Calculated properties

Li₃Ba₂NbN₄ in C2/c was studied in r²SCANh, where its cell volume V equals 612.8 Å³ and its number of formula units Z equals 4.